r²SCAN gives monoclinic Sc8RuCu2 (C2/m) an E_form of -0.26 eV per atom.

HSE06 predicts that CaW3O9 (Cmcm) has a calculated band gap of 0.00 eV.

r2SCAN with HSE06 band edges gives V on Mg's site in Mg6CdZnO8 (P4/mmm) (site 1b at 0 0 0.5) an unpaired electron number in the q = +2 state of 1, an unpaired electron number in the q = +1 state of 2 and an unpaired electron number in the q = 0 state of 3.

r²SCAN predicts that La2Fe3CoSi4 (P-4m2) has an E_form of -0.52 eV per atom.